Simulation summary

Crystal; Space group; Method; Result
Gd4O4Se3; Cm; r²SCAN; cell volume V (Z = 2) 412.7 Å³
Nb3Ru; P4/mmm; r²SCAN; "cell volume V 66.84 Å³; number of formula units Z 1; volume per atom 16.71 Å³"
rock-salt NbC; Fm-3m; RPBE; "unit cell volume 91.43 Å³; number of formula units Z 4"
PbYCl5; P21/c; r2SCAN+rVV10; "cell volume 756.8 Å³; number of atoms in the cell 28"
ordered Sn0.5Ge0.5O2; R-3m; rigid-ion Morse (force field); "cell volume (hexagonal axes, 36 atoms) 888.2 Å³; volume per atom 24.67 Å³"
Sn3SiGe2C2; P3m1; LDA; "conventional cell volume 155.2 Å³; number of formula units Z 1"
Li2SrTa2Te7; I4/mmm; SevenNet-l3i5 (machine-learned potential); "cell volume V 664.9 Å³; number of formula units Z 2"
Sn2GeSiO8; I-4; rigid-ion Morse (force field); "cell volume 251.8 Å³; number of formula units Z 2; volume per atom 10.49 Å³"